First-principles data

compound & space group & case & method & migration barrier for interstitial Cu along the easiest path [eV] \\
\hline
Al7VO12 & No. 146 & ion: Cu, by: interstitial, directions: 1 & r²SCAN+U (on a learned potential's structures, which DFT didn't relax again where its forces were small, with any size correction from that potential's own relaxations) & 1.44 \\